Calculated properties

With DFT-r2SCAN, we obtain for AgPt2Sr2 [No. 71] a unit cell volume of 239.9 Å³, a number of formula units Z of 2 and a volume per atom of 23.99 Å³.
Calculations on Ag5Nb [No. 123] with MACE-MPA-0 (machine-learned potential) yield a unit cell volume (6 atoms) of 107.2 Å³ and a volume per atom of 17.87 Å³.